crystal & space group & system & functional & remark & result \\
\hline
CaSr$_{2}$O$_{3}$ & P$\bar{3}$m1, trigonal & vacancy on the Ca sublattice & r²SCAN with HSE06 band edges & - & zero phonon line (electron capture at charge -1) 3.44 eV; relaxation energy (electron capture at charge -1) 0.92 eV; mean phonon energy (electron capture at charge -1) 43 meV; lower bound on the Huang Rhys factor (electron capture at charge -1) 21.6; classical barrier to nonradiative capture (electron capture at charge -1) 1.73 eV; emission peak if radiative (electron capture at charge -1) 2.52 eV \\
La2O2Te & I4/mmm & interstitial Te & r²SCAN with HSE06 band edges & - & zero phonon line (electron capture at charge +1) 2.08 eV; relaxation energy (electron capture at charge +1) 0.35 eV; mean phonon energy (electron capture at charge +1) 21 meV; lower bound on the Huang Rhys factor (electron capture at charge +1) 16.7; classical barrier to nonradiative capture (electron capture at charge +1) 2.16 eV; emission peak if radiative (electron capture at charge +1) 1.73 eV \\
WLi$_{4}$O$_{5}$ & P$\bar{1}$, triclinic & Tb on the Li site, Wyckoff site 2i, x = 0.07, y = 0.19, z = 0.7 & r²SCAN with HSE06 band edges & further charges may be stable & zero phonon line (hole capture at charge +1) 3.53 eV; relaxation energy (hole capture at charge +1) 1.16 eV; mean phonon energy (hole capture at charge +1) 74 meV; lower bound on the Huang Rhys factor (hole capture at charge +1) 15.7; classical barrier to nonradiative capture (hole capture at charge +1) 1.21 eV; emission peak if radiative (hole capture at charge +1) 2.37 eV \\
PbHgP$_{14}$ & Pnma, orthorhombic & O on the P site, 8d site (0.14, 0.05, 0.14) & r²SCAN with HSE06 band edges & - & zero phonon line (hole capture at charge -1) 1.05 eV; relaxation energy (hole capture at charge -1) 0.74 eV \\
anti-bixbyite Mg$_{3}$P$_{2}$ & - & vacancy on the P sublattice, site 8a: 0 0 0 & r²SCAN with HSE06 band edges & - & zero phonon line (electron capture at charge +2) 1.52 eV; relaxation energy (electron capture at charge +2) 0.51 eV; mean phonon energy (electron capture at charge +2) 26 meV; lower bound on the Huang Rhys factor (electron capture at charge +2) 19.5; classical barrier to nonradiative capture (electron capture at charge +2) 0.49 eV; emission peak if radiative (electron capture at charge +2) 1.01 eV \\
Sn$_{2}$O$_{5}$S & P$\bar{4}$2$_{1}$c, tetragonal & Cl on the O site, at (0.15, 0.32, 0.44) on a 8e lattice site & r²SCAN with HSE06 band edges & - & zero phonon line (electron capture at charge +1) 2.35 eV; classical barrier to nonradiative capture (electron capture at charge +1) 0.03 eV \\
TiO$_{2}$-II & - & Cl on the O site & r²SCAN with HSE06 band edges & further charges may be stable & zero phonon line (hole capture at charge 0) 3.72 eV; relaxation energy (hole capture at charge 0) 0.64 eV; mean phonon energy (hole capture at charge 0) 80 meV; lower bound on the Huang Rhys factor (hole capture at charge 0) 8.0; classical barrier to nonradiative capture (hole capture at charge 0) 3.68 eV; emission peak if radiative (hole capture at charge 0) 3.08 eV \\
tetragonal scheelite VBiO$_{4}$ & - & Bi-on-vanadium antisite & r²SCAN with HSE06 band edges & further charges may be stable & zero phonon line (hole capture at charge -1) 1.67 eV; relaxation energy (hole capture at charge -1) 0.73 eV; mean phonon energy (hole capture at charge -1) 67 meV; lower bound on the Huang Rhys factor (hole capture at charge -1) 11.0; emission peak if radiative (hole capture at charge -1) 0.94 eV \\
TbLiSe$_{2}$ & R$\bar{3}$m, rhombohedral & Zr on the Tb site & r²SCAN with HSE06 band edges & further charges may be stable & zero phonon line (hole capture at charge 0) 1.85 eV; relaxation energy (hole capture at charge 0) 0.36 eV; mean phonon energy (hole capture at charge 0) 23 meV; lower bound on the Huang Rhys factor (hole capture at charge 0) 15.5; classical barrier to nonradiative capture (hole capture at charge 0) 1.55 eV; emission peak if radiative (hole capture at charge 0) 1.49 eV \\
NdSF & P4/nmm, tetragonal & vacancy on the Nd sublattice & r²SCAN with HSE06 band edges & further charges may be stable & zero phonon line (electron capture at charge -2) 0.92 eV; relaxation energy (electron capture at charge -2) 0.58 eV; mean phonon energy (electron capture at charge -2) 30 meV; lower bound on the Huang Rhys factor (electron capture at charge -2) 19.7; classical barrier to nonradiative capture (electron capture at charge -2) 0.05 eV \\
BaPdTeO6 & P312 & La on Ba's site & r²SCAN with HSE06 band edges & further charges may be stable & zero phonon line (hole capture at charge 0) 2.27 eV; relaxation energy (hole capture at charge 0) 0.88 eV; mean phonon energy (hole capture at charge 0) 44 meV; lower bound on the Huang Rhys factor (hole capture at charge 0) 19.9; classical barrier to nonradiative capture (hole capture at charge 0) 0.55 eV; emission peak if radiative (hole capture at charge 0) 1.39 eV \\
Ca4LaO(BO3)3 & Cm & B vacancy, site 4b at 0.31 0.2 0.76 & r²SCAN with HSE06 band edges & further charges may be stable & zero phonon line (electron capture at charge -1) 3.24 eV; classical barrier to nonradiative capture (electron capture at charge -1) 0.01 eV \\
GaAl3N4 & Cm & Ho on Ga's site & r²SCAN with HSE06 band edges & - & zero phonon line (electron capture at charge +1) 4.53 eV; relaxation energy (electron capture at charge +1) 0.55 eV; mean phonon energy (electron capture at charge +1) 65 meV; lower bound on the Huang Rhys factor (electron capture at charge +1) 8.5; classical barrier to nonradiative capture (electron capture at charge +1) 7.12 eV; emission peak if radiative (electron capture at charge +1) 3.97 eV \\
Bi$_{2}$O$_{6}$S & C2/c, monoclinic & F on the O site, 8f site at (0.25, 0.47, 0.62) & r²SCAN with HSE06 band edges & - & zero phonon line (hole capture at charge 0) 3.33 eV; relaxation energy (hole capture at charge 0) 1.36 eV; mean phonon energy (hole capture at charge 0) 42 meV; lower bound on the Huang Rhys factor (hole capture at charge 0) 32.6; classical barrier to nonradiative capture (hole capture at charge 0) 0.71 eV; emission peak if radiative (hole capture at charge 0) 1.97 eV \\
gamma-Sr$_{2}$GeSe$_{4}$ & - & vacancy on the Sr sublattice, site multiplicity 4, Wyckoff letter b, coordinates 0.25, 0.19, 0.45 & r²SCAN+rVV10 with HSE06 band edges & further charges may be stable & zero phonon line (electron capture at charge -1) 1.71 eV; relaxation energy (electron capture at charge -1) 0.56 eV; mean phonon energy (electron capture at charge -1) 18 meV; lower bound on the Huang Rhys factor (electron capture at charge -1) 30.6; classical barrier to nonradiative capture (electron capture at charge -1) 0.58 eV; emission peak if radiative (electron capture at charge -1) 1.15 eV \\
TaScSr$_{2}$O$_{6}$ & P2$_{1}$/c, monoclinic & N on the O site, at (0.32, 0.23, 0.03) on a 4e lattice site & r²SCAN with HSE06 band edges & further charges may be stable & zero phonon line (electron capture at charge 0) 3.13 eV; relaxation energy (electron capture at charge 0) 1.28 eV; mean phonon energy (electron capture at charge 0) 54 meV; lower bound on the Huang Rhys factor (electron capture at charge 0) 23.5; classical barrier to nonradiative capture (electron capture at charge 0) 0.67 eV; emission peak if radiative (electron capture at charge 0) 1.85 eV \\